1. Mo2 Si8 Ta1 W1 (space group Cmm2, no. 35): DFT-PBE unit cell volume (Z = 2) 333.3 Å³
2. NaSrTiBiO6 (space group F-43m): WC conventional cell volume 526.6 Å³, number of formula units Z 4, volume per atom 13.16 Å³
3. Al1 Au2 Ba1 Ga1 (space group I4̄m2, no. 119): PET-OMat-S (machine-learned potential) conventional cell volume (Z = 2) 237.5 Å³
4. AlB2-type HfB₂ (space group P6/mmm, no. 191): DFT-r2SCAN volume of the conventional unit cell (3 atoms) 29.67 Å³
5. Ir2 Mg1 Sn2 (space group Pmmn, no. 59): optB88-vdW unit cell volume 197.9 Å³, number of atoms in the cell 10
6. As1 Cd1 Se1 Tl1 (space group R3m, no. 160): PET-OMat-S (machine-learned potential) conventional cell volume (hexagonal axes, Z = 3) 374.5 Å³
7. KNO2 (space group Imm2): DFT-HSE06 unit cell volume (8 atoms) 152.6 Å³
8. Bi1 O2 (space group I4₁/amd, no. 141): DFT-PBEsol unit cell volume (12 atoms) 211.3 Å³, volume per atom 17.61 Å³
9. Sc3GaN4 (space group C2/m): DFT-r2SCAN unit cell volume (32 atoms) 350.5 Å³, volume per atom 10.95 Å³
10. Ca16 O24 Pd3 Sn1 (space group P1̄, no. 2): DFT-r2SCAN unit cell volume (44 atoms) 564.1 Å³, volume per atom 12.82 Å³
11. SrRu3O9 (space group P21/m): DFT-r2SCAN conventional cell volume 316.9 Å³, number of atoms in the cell 26, volume per atom 12.19 Å³
12. Se6 Ti2 V1 (space group R3̄, no. 148): HSE06+D3(BJ) conventional cell volume (hexagonal axes) 534.6 Å³, number of atoms in the cell 27
13. ordered In₀.₈Al₀.₂Sb (space group Cm, no. 8): DFT-r2SCAN unit-cell volume 679.3 Å³, number of atoms in the cell 20
14. Se8S (space group C2): r²SCAN+rVV10 cell volume 958.3 Å³, number of atoms in the cell 36, volume per atom 26.62 Å³
15. Tl2SnS3 (space group C2/m): rVV10 unit cell volume 675.6 Å³, number of formula units Z 4
16. Ca1 Cd1 O4 Zn2 (space group Amm2, no. 38): DFT-PBEsol volume of the conventional unit cell (Z = 2) 236.6 Å³, volume per atom 14.79 Å³